Within r²SCAN+rVV10, amorphous Si76N24 at 2.615 g/cm³ (remark: a learned potential made the glass) is found to have a pressure P of 2.4 GPa. Within r²SCAN+rVV10 and r²SCAN, orthorhombic BiZnCa₂Sb (#36) is found to have a second-order elastic constant C44 of 16.8 GPa, a second-order elastic constant C55 of 32.9 GPa and a second-order elastic constant C66 of 39.5 GPa. monoclinic PbCaK₂F₆ (#14) was studied in DFT (r2SCAN), where its energy above the ground-state hull equals 20 meV/atom, its cohesive energy E_c equals 4.38 eV per atom, its calculated density equals 4.05 g cm⁻³ and its spin-orbit-corrected formation energy per atom equals -3.159 eV per atom. orthorhombic MgSrBaSb₂ (#36) (T/K = 300) was studied in r²SCAN+rVV10, where its κ_ph equals 2.0 W/m·K, its isotopically pure κ_ph equals 2.0 W/m·K, its κ_lat (grain size 100 nm) equals 1.4 W/m·K, its thermal diffusivity due to phonons equals 1.7 mm²/s, its C_V per unit volume equals 1.13 MJ/(m³ K) and its heat-capacity-weighted phonon–phonon linewidth in per cent of frequency equals 1.4. orthorhombic SnZn₂PtSr (#44) was studied in DFT (r2SCAN), where its E_form equals -0.57 eV per atom. Within DFT-PBEsol, YNbSe4 (C2/c) (+2.25% biaxial strain in the (100) plane) is found to have a volume of 24.5 Å^3/atom. Within WC, BaPdAlSi2 (I4mm) is found to have a computed bandgap of 0.00 eV. Within DFT (r2SCAN), EuYCuSeS2 (Cmcm) is found to have an electron mass parallel to the a-axis of 0.48 m₀, an effective electron mass in the c direction of 1.2 m₀ and an electron effective mass along b of 1.9 m₀. Within DFT (r2SCAN), tetragonal Ir₂CoTi₃ (#123) is found to have an average partial charge on titanium by Bader partitioning of 1.47 e, an average partial charge on cobalt by Bader partitioning of -1.18 e and an average partial charge on iridium by Bader partitioning of -1.61 e. trigonal Ti₆O (#162) (T/K = 600) was studied in DFT (r2SCAN), where its heat-carrier mean free path (median) equals 10 nm, its median v_g of heat-carrying phonons equals 2.9 km s⁻¹ and its median lifetime of heat-carrying phonons equals 4.0 ps. Within r²SCAN+rVV10, tetragonal Mn₄Ag₂GeTe₃ (#115) is found to have a modulus of rigidity of 10 GPa and an E of 27 GPa. Within hybrid DFT (HSE06), rhombohedral PbPoS₃ (#161) is found to have a computed direct band gap of 1.22 eV. GeO₂(100) (P4₂/mnm) contacted by NiSi(111) (Pnma) was studied in r²SCAN+rVV10 with HSE06 band edges (remark: this method failed a lab check: a barrier's change between two metals on one substrate), where its n-type Schottky barrier height equals -0.02 eV and its p-type Schottky barrier height equals 3.77 eV. Within DFT (r2SCAN), La5N4F (Immm) is found to have a modulus of rigidity of 60.9 GPa, an E of 155 GPa, a Poisson's ratio ν of 0.28, a calculated density of 6.94 g cm⁻³, a B of 116 GPa and a universal anisotropy of 0.10. Within vdW-DF2, rhombohedral MgHg₆S₂Se₅ (#160) is found to have an E_form of -0.21 eV per atom. Substitutional Zn on the Ga site in cubic gallium(III) arsenide (optimal growth conditions for forming the defect) was studied in r²SCAN with HSE06 band edges, where its defect formation energy ΔH_D,q (q = 0, E_F = E_V) equals 0.50 eV and its defect formation energy ΔH_D,q (q = -1, E_F = E_V) equals 0.53 eV. Within hybrid DFT (HSE06), monoclinic Cu₃AsSeS₃ (#8) is found to have a computed bandgap of 0.40 eV. Within HSE06 + spin-orbit coupling, rhombohedral LaSrAsTe (#160) is found to have a n_i(600 K) of 8.1e+14 cm⁻³ and a n_i(900 K) of 6.4e+16 cm⁻³. triclinic Ba₇FeB₆O₁₈ (#2) was studied in DFT (r2SCAN), where its E_form equals -2.85 eV per atom. Within DD-RSH-CAM, substitutional C on the As site in monoclinic BiIr₂Ti₂As (#6) (1a site at (0.99, 0, 0.51)) is found to have a (+/0) defect level above the top of the valence band of 0.12 eV, a (+/0) defect level below the bottom of the conduction band of 0.90 eV, a (0/−) defect level above the top of the valence band of 0.23 eV and a (0/−) defect level below the bottom of the conduction band of 0.79 eV. Sn-119 Mossbauer data on orthorhombic Sn₂Y (#65) was studied in DFT (r2SCAN), where its average isomer shift relative to CaSnO₃ or SnO₂ equals 2.20 mm/s. non-crystalline (SiO₂)₀.₇₅₈(Y₂O₃)₀.₂₄₂ was studied in r²SCAN+rVV10 (remark: a learned potential made the glass), where its mean Born effective charge of oxygen equals -1.89 e, its mean Born effective charge of silicon equals 3.26 e and its mean Born effective charge of yttrium equals 3.63 e. cubic CaBa₈B₆N₁₂ (#221) was studied in DFT (r2SCAN) (remark: has imaginary modes), where its softest phonon mode frequency (negative if unstable) equals -15 cm⁻¹, its maximum phonon frequency equals 1758 cm⁻¹ and its highest zone-center longitudinal optical phonon frequency equals 1739 cm⁻¹. Within r²SCAN + spin-orbit coupling, monoclinic ZnSb₂ (#14) (remark: The undoped crystal's own electrons and holes change the coefficient by 10 μV/K or more up to 10¹⁸ per cm³ at 600 K and up to 10¹⁹ at 900 K, and the second set's often at heavier doping and lower temperature too. Those values hang on the gap, and on giving electrons and holes the same relaxation time. r2SCAN usually makes a gap too narrow. HSE06 gives these bands a gap of 0.80 eV) is found to have an intrinsic S at T = 300 K along the principal axis with the smallest σ of -883 μV/K, an intrinsic S at T = 600 K along the principal axis with the smallest σ of -431 μV/K and an intrinsic S at T = 900 K along the principal axis with the smallest σ of -254 μV/K.